{"compound": "Ba2Mn2TiSi2O13P", "space_group": "P-1", "method": "r2SCAN+U", "occupation n_5p per Ba atom": 5.9, "occupied Ba 5p band center relative to the valence band maximum [eV]": -10.29, "occupation n_3d per Mn atom": 5.0, "occupied Mn 3d band center relative to the valence band maximum [eV]": -3.54, "occupation n_3d per Ti atom": 1.9, "occupied Ti 3d band center relative to the valence band maximum [eV]": -4.52}
{"compound": "La3Au5Zn6", "space_group": "Immm", "method": "r²SCAN", "occupation n_3d per Zn atom": 10, "barycentre of the filled part of the Zn 3d band referenced to the Fermi energy [eV]": -7.50}
{"compound": "Ba3Ir2NbO9", "space_group": "P63/mmc", "method": "r²SCAN", "occupation n_2p per O atom": 5.0, "occupied O 2p band center relative to the valence band maximum [eV]": -4.34}
{"compound": "CeRb5O4", "space_group": "Cmmm", "method": "r2SCAN+rVV10", "occupation n_4p per Rb atom": 5.9, "barycentre of the filled part of the Rb 4p band referenced to the Fermi energy [eV]": -12.46, "occupation n_5d per Ce atom": 1.5, "barycentre of the filled part of the Ce 5d band referenced to the Fermi energy [eV]": -3.36, "occupation n_4f per Ce atom": 0.9, "barycentre of the filled part of the Ce 4f band referenced to the Fermi energy [eV]": -2.34}